Simulation summary

Task: estimate the r2SCAN result for Mn₂Pt₄Cu₃ (space group C2/m, No. 12).
Answer: electric field gradient V_zz at Mn 2.28 ×10²¹ V/m², manganese electric field gradient (EFG) asymmetry parameter 0.80, abs(C_Q) for Mn 18.2 MHz and highest-frequency Mn NQR line 4.97 MHz

Q: What does r2SCAN with HSE06 band edges give for K on Ba's site in BaSiO3 (space group P212121) (in the growth that favours it most) (remark: further charges may be stable)?
A: The formation energy E_f of the defect with charge +1 for a Fermi level at the top of the valence band is 2.11 eV, the formation energy E_f of the defect with charge 0 for a Fermi level at the top of the valence band is 1.46 eV and the formation energy E_f of the defect with charge -1 for a Fermi level at the top of the valence band is 2.91 eV.

Task: estimate the r2SCAN result for Ba₃YMg₄ (space group P4/mmm, No. 123).
Answer: volume 37.6 A^3/atom

Q: What does r2SCAN+rVV10 give for La3SbSe2 (space group Immm)?
A: The ρ_calc is 6.35 g/cm3, the ΔE vs. competing phases is 8 meV/atom, the cohesive energy E_c is 5.50 eV atom⁻¹ and the total DOS at the Fermi energy is 0.49 per eV per atom.

Task: estimate the r2SCAN with HSE06 band edges result for interstitial H in La2OSeF2 (space group R-3m) (in the growth that favours it most).
Answer: E_form (E_F at midgap) 1.17 eV

Q: What does r2SCAN give for InYSe₂ (space group C2/c, No. 15)?
A: The volume is 26.3 A^3/atom.

Q: What does Boltzmann equation in PET-MAD, on a structure that the potential relaxed and DFT didn't give for Hf₇TeO₁₆ (space group P1, No. 1) (temperature: 300)?
A: The mean LTC at 300 K (phonon Boltzmann equation, machine-learned force field) is 7.20 W m-1 K-1, the MLIP-BTE lattice thermal conductivity κ_L in the best-conducting direction at 300 K is 8.52 W m-1 K-1, the Boltzmann-transport lattice thermal conductivity κ_l along the poorest-conducting direction at 300 K from a machine-learned force field is 5.23 W m-1 K-1, the anisotropy factor κ_lat(max)/κ_lat(min) at T = 300 K from the BTE with MLIP force constants is 1.63, the mean lattice contribution to the thermal conductivity at 300 K with all elements monoisotopic (Boltzmann equation, machine-learnt potential) is 7.22 W m-1 K-1 and the avg. phonon linewidth/frequency (300 K, BTE, ML potential) is 1.65 %.

Task: estimate the r2SCAN with HSE06 band edges result for a Cl-for-O substitution (ClO) in Sr₂Ge₃O₈ (space group C2/m, No. 12) (4i site at (0.4, 0, 0.53), under the growth conditions most favorable for the defect) (remark: further charges may be stable).
Answer: formation energy E_f of the defect with charge +1 for a Fermi level at the top of the valence band -1.45 eV and formation energy E_f of the defect with charge -1 for a Fermi level at the top of the valence band 7.10 eV

Q: What does r2SCAN+rVV10 give for La2Pd2Te (space group P4/mbm) (remark: metallic, and in good metals electrons carry most of the heat)?
A: The B/G is 3.21, the longitudinal sound velocity is 3.68 km/s, the v_t is 1.73 km/s, the average acoustic velocity is 1.95 km/s, the T_D is 199 K and the minimum lattice contribution to the thermal conductivity is 0.47 W m-1 K-1.

Q: What does r2SCAN give for Ba₃Ag₂Zn₂ (space group Immm, No. 71)?
A: The volume is 33.1 A^3/atom.

Q: What does r2SCAN with HSE06 band edges give for a Ca self-interstitial (Caᵢ) in titanite-type CaGe₂O₅ (space group C2/c, No. 15) (at the defect's most favorable μ limit) (remark: further charges may be stable)?
A: The formation energy E_f of the defect with charge 0 for a Fermi level at the top of the valence band is 6.56 eV.

Task: estimate the r2SCAN+rVV10 result for C₃₀H₂₄CoN₈O₁₀ (space group P1̄, No. 2).
Answer: shear modulus 13.6 GPa, Young's modulus of elasticity 35.4 GPa, Poisson ratio (ν) 0.30, ρ_calc 1.75 g/cm3, modulus of hydrostatic compression 19.7 GPa and universal anisotropy 12

Q: What does r2SCAN give for Sc2GeAs (space group R-3m)?
A: The lightness (L*) is 68, the color coordinate a* is 5, the b* value is -3 and the C*_ab is 6.

Q: What does LDA give for L12 ZrRh₃?
A: The DOS near E_F (about ±0.2 eV) is 0.869 states/eV per atom and the average Fermi velocity is 4.478 10⁵ m/s.

Q: What does r2SCAN give for the (31̄2̄1) surface of Ti₆Ru₆OsAl (space group R3̄, No. 148)?
A: The surface energy γ is 3.07 J/m2.

Task: estimate the r2SCAN result for RuSbP (space group P21/c).
Answer: ρλ product along the least favorable axis 27.3 ×10⁻¹⁶ Ω m²